Computed values

Formula; Space group; Theory; Remark; Result
Ga7P4Sb3; R3m; MACE-MPA-0 (machine-learned potential); -; "unit-cell volume (hexagonal axes) 1028 Å³; number of formula units Z 3"
CaAg₂AlF₈; P2/m; r2SCAN; -; "conventional cell volume 168.4 Å³; number of formula units Z 1"
Hf₃SSe₃Te₂; Cm; r2SCAN+D3(BJ); -; unit cell volume (Z = 2) 481.4 Å³
Ca3GaO; Pm-3m; r2SCAN; -; "cell volume V 108.7 Å³; number of formula units Z 1"
Rb2SeBr2Cl4; I4/mmm; r2SCAN+rVV10; -; unit-cell volume (18 atoms) 517.5 Å³
indium orthotantalate; Cmmm; PBEsol; -; "conventional cell volume (12 atoms) 147.8 Å³; volume per atom 12.32 Å³"
BaCuScTe3; Cmcm; r2SCAN; -; "unit cell volume 710.4 Å³; number of formula units Z 4"
GeSi2O6; I-42d; PBE; -; unit cell volume (Z = 4) 565.9 Å³
Sc₆CuP₂; P-62m; PET-OMat-S (machine-learned potential); -; cell volume V (9 atoms) 172.6 Å³
EuNi₂Ga; P6₃/mmc; SevenNet-l3i5 (machine-learned potential); -; "unit cell volume (Z = 2) 147.7 Å³; volume per atom 18.47 Å³"
Co₂NiGe; P4/mmm; HSEsol; doubtful; "volume of the conventional unit cell 46.97 Å³; number of formula units Z 1"
MgNi₃C; Pm-3m; r2SCAN; -; unit cell volume (5 atoms) 54.10 Å³
In₄NAs₃; Cmmm; GFN1-xTB (tight binding); -; unit cell volume (16 atoms) 285.1 Å³
LiSePS; Pm; PET-OMAD-S (machine-learned potential); -; "unit cell volume 73.43 Å³; number of atoms in the cell 4"
Sc2Mn2CoGa; C2/m; r2SCAN; -; "conventional cell volume 193.9 Å³; number of atoms in the cell 12"
Cu₆S₄SeTe; P3m1; PBEsol; -; "volume of the unit cell 219.9 Å³; number of atoms in the cell 12"
elemental sulfur; P3₁21; r2SCAN; -; "conventional cell volume 82.10 Å³; number of atoms in the cell 3"
GaAl₂P₃; C222; LDA; -; "unit cell volume 482.1 Å³; number of atoms in the cell 24"
Ag₂HgSiSSe₃; Cm; PBEsol; -; unit cell volume (Z = 2) 387.0 Å³
magnesium fluorotitanate; Fm-3m; PBEsol; -; "unit-cell volume 457.0 Å³; number of formula units Z 4"
CdHg3Se4; Pm-3m; r2SCAN; -; cell volume V (8 atoms) 187.8 Å³
Cs₂CuAuI₆; I4/mmm; PBEsol; -; "unit cell volume 764.0 Å³; number of atoms in the cell 20"
BaPdBiO6; P312; r2SCAN+rVV10; -; "unit cell volume 144.4 Å³; number of atoms in the cell 9"
wurtzite cadmium(II) telluride; -; PET-OMAD-S (machine-learned potential); -; "cell volume (4 atoms) 137.1 Å³; volume per atom 34.27 Å³"
Ga₃AlP₂Sb₂; R3m; r2SCAN; -; unit-cell volume (hexagonal axes, 24 atoms) 589.6 Å³
SrHg2F6; P-3m1; r2SCAN; -; "volume of the unit cell 133.7 Å³; number of atoms in the cell 9; volume per atom 14.86 Å³"
monoclinic RhBi₂; -; revPBE; -; "unit cell volume 308.8 Å³; number of formula units Z 4; volume per atom 25.73 Å³"
LiTl₂VO₄; Cmc2₁; r2SCAN; -; "conventional cell volume (32 atoms) 530.6 Å³; volume per atom 16.58 Å³"
RbBiCdTe₃; Cmcm; r2SCAN+rVV10; -; volume of the unit cell (Z = 4) 856.3 Å³
IrInO4; P21/c; SevenNet-l3i5 (machine-learned potential); -; cell volume (Z = 2) 146.4 Å³
Ti₂WC₃; C2/m; r2SCAN; -; "unit cell volume 243.4 Å³; number of formula units Z 4; volume per atom 10.14 Å³"
La₄SnSeS₂; I-4m2; PBEsol; -; volume of the unit cell (Z = 2) 442.3 Å³